With r2SCAN meta-GGA, we obtain for Bi1 O14 P4 Ta1 (No. 14) a formation energy of -2.37 eV/atom.
With r2SCAN meta-GGA, we obtain for In1 Rh1 Ru2 Sc4 (No. 166) a R(450 nm) of 38 %, a R(550 nm) of 42 %, a R(633 nm) of 50 % and a R(650 nm) of 51 %.